First-principles data

formula	space group	theory	result
1T-PtSe$_{2}$	No. 164	rev-vdW-DF2	volume of the unit cell 61.75 Å³; number of formula units Z 1
Ga$_{2}$O$_{5}$Pd	No. 15	r2SCAN+rVV10	volume of the unit cell (Z = 4) 325.1 Å³
CoFe$_{2}$Ni$_{2}$Pt$_{3}$	No. 25	EAM (force field)	volume of the conventional unit cell 97.87 Å³; number of formula units Z 1
GaNaO$_{2}$	No. 122	r2SCAN+D3(BJ)	conventional cell volume (Z = 4) 201.5 Å³; volume per atom 12.59 Å³
AgO	No. 131	N12	conventional cell volume 57.86 Å³; number of atoms in the cell 4
HgLi$_{4}$S$_{3}$	No. 115	HSEsol	unit cell volume (16 atoms) 280.3 Å³; volume per atom 17.52 Å³
As$_{3}$Ga$_{2}$In	No. 36	DFT (PBEsol)	unit cell volume 587.1 Å³; number of atoms in the cell 24
Na$_{2}$NbO$_{6}$Sb	No. 148	MACE-MPA-0 (machine-learned potential)	volume of the conventional unit cell (hexagonal axes) 363.7 Å³; number of atoms in the cell 30
B$_{3}$Co$_{2}$Mn	No. 63	r2SCAN meta-GGA	unit cell volume (24 atoms) 190.3 Å³; volume per atom 7.930 Å³
Ca$_{2}$F$_{2}$S	No. 139	HSE06 hybrid DFT	volume of the conventional unit cell 166.8 Å³; number of formula units Z 2
C$_{4}$H$_{3}$OsO$_{4}$P	No. 9	r2SCAN+D3(BJ)	conventional cell volume 739.5 Å³; number of formula units Z 4
O$_{6}$PtY$_{2}$Zn	No. 148	MACE-MPA-0 (machine-learned potential)	cell volume (hexagonal axes) 375.9 Å³; number of atoms in the cell 30